K2HfTaO6 (space group P4/mmm, tetragonal) was studied in r2SCAN meta-GGA, where its conventional cell volume (Z = 1) equals 134.5 Å³.
Within non-SCC DFTB (tight binding), α-quartz SiO2 is found to have a conventional cell volume of 110.6 Å³ and a number of formula units Z of 3.
Within MACE-MPA-0 (machine-learned potential), NaAgNb2O6 (space group R3) is found to have a conventional cell volume (hexagonal axes) of 381.6 Å³, a number of formula units Z of 3 and a volume per atom of 12.72 Å³.
Within r²SCAN+SOC, Mg2Sn4S5Se (space group Pmm2, orthorhombic) is found to have a conventional cell volume of 276.8 Å³ and a number of formula units Z of 1.
Mg2ZnCdSe4 (space group Cm) was studied in r2SCAN meta-GGA, where its conventional cell volume equals 415.6 Å³ and its number of atoms in the cell equals 16.
Within HSE06 hybrid DFT, SrClBr (space group R-3m, rhombohedral) is found to have a conventional cell volume (hexagonal axes) of 565.7 Å³, a number of formula units Z of 6 and a volume per atom of 31.43 Å³.
Within MACE-MPA-0 (machine-learned potential), NbCu (space group P63/mmc) is found to have a conventional cell volume (4 atoms) of 67.40 Å³.
Within DFT (PBEsol), Ba2TiGeO6 (space group Fm-3m, cubic) is found to have a conventional cell volume of 486.8 Å³, a number of formula units Z of 4 and a volume per atom of 12.17 Å³.
Within r2SCAN meta-GGA, Cu12InGaSn2 (space group P-6m2) is found to have a conventional cell volume (16 atoms) of 216.6 Å³.
AcKSe2 (space group R-3m, rhombohedral) was studied in r²SCAN+D3(BJ), where its conventional cell volume (hexagonal axes, Z = 3) equals 407.3 Å³.
Within DFT (PBEsol), Ti2TaAl3 (space group P2/m, monoclinic) is found to have a conventional cell volume of 95.70 Å³ and a number of atoms in the cell of 6.
SnSiO4 (space group Cmmm) was studied in DFT-LDA, where its conventional cell volume (12 atoms) equals 115.3 Å³.
Ga4Te3Se (space group P3m1) was studied in PBE+D3(BJ), where its conventional cell volume (8 atoms) equals 229.1 Å³.
LaC2 (space group Pa-3, cubic) was studied in DFT (PBE), where its conventional cell volume (12 atoms) equals 214.7 Å³.
Sc3Ir (space group Cmcm, orthorhombic) was studied in optB86b-vdW, where its conventional cell volume equals 332.6 Å³ and its number of atoms in the cell equals 16.
Within r2SCAN meta-GGA, Ba2SrWO6 (space group C2/m, monoclinic) is found to have a conventional cell volume (20 atoms) of 316.8 Å³.
NaAg3Cr2O6 (space group Pc, monoclinic) was studied in PBE+U, where its conventional cell volume equals 324.5 Å³, its number of atoms in the cell equals 24 and its volume per atom equals 13.52 Å³.
Within r2SCAN meta-GGA, Y3Mg3Cu2Ag (space group P-62m, hexagonal) is found to have a conventional cell volume (Z = 1) of 198.6 Å³.
HfPdIn (space group P-62m, hexagonal) was studied in DFT (PBEsol), where its conventional cell volume (9 atoms) equals 167.0 Å³.
CaAuZn2Sn (space group I4mm, tetragonal) was studied in MACE-MPA-0 (machine-learned potential), where its conventional cell volume equals 220.1 Å³, its number of formula units Z equals 2 and its volume per atom equals 22.01 Å³.
Ga2PAs (space group P3m1, trigonal) was studied in PET-OMAD-S+D3(BJ) (machine-learned potential), where its conventional cell volume equals 82.91 Å³ and its number of formula units Z equals 1.
BiSF (space group Pnma) was studied in rVV10, where its conventional cell volume equals 234.3 Å³ and its number of formula units Z equals 4.
Al2SbAs (space group P-4m2, tetragonal) was studied in MACE-MPA-0 (machine-learned potential), where its conventional cell volume (4 atoms) equals 105.4 Å³.
ScGa3O6 (space group R3) was studied in DFT (PBEsol), where its conventional cell volume (hexagonal axes, Z = 3) equals 305.9 Å³.
Tl4(CO3)Cl2 (space group Pmm2, orthorhombic) was studied in r²SCAN+rVV10, where its conventional cell volume (Z = 1) equals 222.9 Å³.
Within r2SCAN meta-GGA, Ca5MgZn (space group P4/mmm, tetragonal) is found to have a conventional cell volume (7 atoms) of 243.5 Å³.
Within r²SCAN+rVV10, MgCuP (space group Pnma) is found to have a conventional cell volume (Z = 4) of 173.9 Å³.
Within DFT (PBEsol), Pb2STe (space group Pmm2, orthorhombic) is found to have a conventional cell volume of 121.6 Å³ and a number of formula units Z of 1.
Within DFT (PBEsol), LaScAs (space group P4/nmm, tetragonal) is found to have a conventional cell volume (6 atoms) of 143.6 Å³.
BaRuRhP2 (space group I-4m2, tetragonal) was studied in PET-MAD-S 1.6 (machine-learned potential), where its conventional cell volume (Z = 2) equals 200.3 Å³ and its volume per atom equals 20.03 Å³.
Within r²SCAN+D3(BJ), NaLiSe (space group F-43m, cubic) is found to have a conventional cell volume of 260.3 Å³, a number of atoms in the cell of 12 and a volume per atom of 21.69 Å³.
CaPCl (space group I4mm) was studied in DFT (PBEsol), where its conventional cell volume (Z = 2) equals 165.4 Å³.